DFT (PBE) run on Al₂InP₃ in P3m1, no. 156 finished: conventional cell volume = 135.6 Å³, number of atoms in the cell = 6, volume per atom = 22.59 Å³
DFT (r2SCAN) run on BeRbSb in P4/nmm, no. 129 finished: volume of the conventional unit cell = 168.0 Å³, number of formula units Z = 2
DFT (PBE) run on Cu₂O₃Sr in Pmmn, no. 59 finished: volume of the unit cell (Z = 2) = 164.5 Å³, volume per atom = 13.71 Å³
PBE+U run on CaCr₃LaO₇ in P2₁, no. 4 finished: cell volume (24 atoms) = 314.9 Å³